Calculated properties

r2SCAN+rVV10 run on P4₂/mnm MgF₂(100) on a Fm3̄m SnTe(100) substrate finished: work of separation = 0.317 J/m², shortest distance across = 2.79 Å, interface dipole = 0.218 eV
HSE06 with spin–orbit coupling run on rhombohedral NH₄Be₂BO₃F₂ (space group R3), valence-band holes finished: Seebeck coefficient at 300 K (doping 1e+18 per cm³) = 721 μV/K, Seebeck coefficient at 300 K (doping 1e+19 per cm³) = 523 μV/K, Seebeck coefficient at 300 K (doping 1e+20 per cm³) = 325 μV/K, Seebeck coefficient at 300 K (doping 1e+21 per cm³) = 134 μV/K
r²SCAN run on LaLuO3 (space group R-3) finished: nearest neighbours (Lu–O) = 2.21 Å, nearest neighbours (La–O) = 2.36 Å
r²SCAN run on tetragonal Pt₉IrRh₂ (space group P4/mmm) finished: shear modulus = 85.8 GPa, Young's modulus = 232 GPa, Poisson ratio = 0.35, density = 19.9 g/cm³, hydrostatic bulk modulus = 265 GPa, universal anisotropy index = 0.25
GGA-PBEsol run on YGa3N4 (space group I-42m) finished: lowest optical phonon at the zone centre (negative if imaginary) = 171.1 cm⁻¹, mean electronic relative permittivity = 6.671, long-wavelength refractive index (mean over directions) = 2.583, birefringence (extraordinary less ordinary index) = -0.001
r²SCAN run on triclinic SnIn₈Ag₂ (space group P1̄) finished: resistivity times mean free path along worst axis = 16.8 ×10⁻¹⁶ Ω m²
r2SCAN+rVV10 with HSE06 band edges run on monoclinic Ga₂Ag₂TeSe₃ (space group C2), Ga on the Ag site (Ga_Ag) (remark: further charges may be stable) finished: transition level above valence band (+2/0) = 0.82 eV, transition level below conduction band (+2/0) = 0.54 eV
r2SCAN with spin–orbit coupling run on orthorhombic PtCr₂N (space group Pmmn) finished: orbital moments (spins along b, Pt) = 0.034 μB
r²SCAN run on tetragonal PtNiNbTa (space group P4mm) finished: elastic constant (C11) = 283 GPa, elastic constant (C12) = 213 GPa, elastic constant (C13) = 177 GPa, elastic constant (C33) = 341 GPa, elastic constant (C44) = 106 GPa, elastic constant (C66) = 109 GPa
r²SCAN run on rhombohedral IrLa₂Sr (space group R3m) finished: electrons per atom (filled shells, La 5d) = 2.1, band centre from the Fermi level (filled shells, La 5d) = -2.07 eV, electrons per atom (filled shells, La 4f) = 0.2, band centre from the Fermi level (filled shells, La 4f) = -2.39 eV, electrons per atom (filled shells, Ir 5d) = 8.0, band centre from the Fermi level (filled shells, Ir 5d) = -2.80 eV
r²SCAN run on Mn4GeSe8 (space group F-43m), at 300 K finished: frequency below which heat is carried in 100 nm grains (50%) = 36 cm-1, frequency below which heat is carried in 100 nm grains (90%) = 112 cm-1
r²SCAN run on orthorhombic Zn₄PdTi₅ (space group Pmmm) (remark: metallic, and in good metals electrons carry most of the heat) finished: bulk over shear modulus = 2.04, longitudinal sound speed = 5.57 km/s, transverse sound speed = 3.03 km/s, mean sound speed = 3.38 km/s, Debye temperature = 405 K, minimum lattice thermal conductivity = 1.0 W/(m K)
GGA-PBEsol run on rhombohedral Ag₂Li₂KNBr₂ (space group R3̄m) finished: hole mass (harmonic mean over directions) = 0.928 m_e
PET-OMat-S (machine-learned potential) run on WRu3N4 (space group P3m1) finished: lowest optical phonon at the zone centre (negative if imaginary) = 80.39 cm⁻¹
r2SCAN+rVV10 run on cubic IrLa₃Br₃ (space group I4₁32) finished: bulk over shear modulus = 4.00, longitudinal sound speed = 2.63 km/s, transverse sound speed = 1.14 km/s, mean sound speed = 1.29 km/s, Debye temperature = 121 K, minimum lattice thermal conductivity = 0.27 W/(m K)
PET-OMAD-S (machine-learned potential) run on hexagonal Ti₅Zr (space group P6̄2m), (101̄0) surface plane, 4.4 Å film finished: surface energy = 1.95 J/m2